Calculated properties

Within vdW-DF3-opt2, orthorhombic SO2 [Aea2, No. 41] is found to have a cell volume (Z = 4) of 206.2 Å³.